Simulation summary

When Zr₂TeSe [Imma] is calculated with HISS, the calculated VBM–CBM gap is 0.00 eV.
We ran HSE06+SOC on electron transport in Al₃GaP₄ [P4̄3m] and found that its peak thermoelectric power factor per relaxation time at 600 K for a thermopower magnitude of 100 μV/K or more is 27 ×10¹⁰ W/(m K² s).
When FeOF [P41212] is calculated with r2SCAN+U, the per-atom electron population of the occupied Fe(3d) states is 5.6, the VBM-referenced center of mass of the occupied Fe 3d partial DOS is -5.54 eV, the per-atom electron population of the occupied O(2p) states is 5.2, the VBM-referenced center of mass of the occupied O 2p partial DOS is -2.35 eV, the per-atom electron population of the occupied F(2p) states is 5.7 and the VBM-referenced center of mass of the occupied F 2p partial DOS is -4.30 eV.
We ran r2SCAN+D3(BJ)+SOC on pyrite PtN₂ (biaxial ε∥ = -1.6%, (001) plane) and found that its strain energy Es is 13.54 meV/atom and its average of the two in-plane principal stresses (tension taken as positive) is -15.24 GPa.